- CsCl-type IrTi: PBEsol+DMFT linear specific heat coefficient γ 9.240 mJ/(mol K²)
- cubic Pt4MgSr (F-43m): DFT-r2SCAN E_hull 86 meV atom⁻¹, atomisation energy per atom 5.12 eV atom⁻¹, DOS at the Fermi level 1.11 per eV per atom, band-structure Sommerfeld coefficient γ_band 15.66 mJ/(mol K²), mass per unit volume 13.29 g/cm^3, ΔEf with SOC -0.728 eV atom⁻¹
- hexagonal Co2AsTe2 (P6_3/mmc), 2D sheet, 4-layer stack: PBEsol+DMFT linear specific heat coefficient γ 7.380 mJ/(mol K²)
- TaGa3 (Imm2): DFT-r2SCAN E_hull 102 meV atom⁻¹, atomisation energy per atom 4.22 eV atom⁻¹, DOS at the Fermi level 0.40 per eV per atom, band-structure Sommerfeld coefficient γ_band 3.76 mJ/(mol K²), mass per unit volume 9.99 g/cm^3, ΔEf with SOC -0.105 eV atom⁻¹
- tetragonal Y3LaB24 (P4/mmm): DFT-r2SCAN E_hull 10 meV atom⁻¹, atomisation energy per atom 6.39 eV atom⁻¹, DOS at the Fermi level 0.12 per eV per atom, band-structure Sommerfeld coefficient γ_band 7.6 mJ/(mol K²), mass per unit volume 3.99 g/cm^3
- monoclinic ZrPbO3 (P2_1/c), element: Zr: harmonic phonons in HSE06+D3 (as a correction to r²SCAN+rVV10's) (remark: relaxed again to an a axis 7% shorter than its try's) HSE06 ratio of the top to the bottom of the first phonon gap (1 if gapless) 1, harmonic ZPVE at the HSE06 level 60.8 meV atom⁻¹, HSE06 vibrational entropy S_vib at 298 K 114.5 J/(mol K), isochoric phonon heat capacity at 298 K (harmonic, HSE06 hybrid functional) 98.5 J/(mol K), average vibrational frequency of Zr (HSE06) 233 1/cm, HSE06-calculated mean force constant of the zirconium sublattice 358 N/m
- orthorhombic TiCaSb3 (Pbcm): r²SCAN+rVV10 E_hull 34 meV atom⁻¹, atomisation energy per atom 3.78 eV atom⁻¹, DOS at the Fermi level 0.60 per eV per atom, band-structure Sommerfeld coefficient γ_band 7.05 mJ/(mol K²), mass per unit volume 5.85 g/cm^3, ΔEf with SOC -0.674 eV atom⁻¹
- Nb2V2CN3 (Pm): PBEsol+DMFT linear specific heat coefficient γ 14.488 mJ/(mol K²)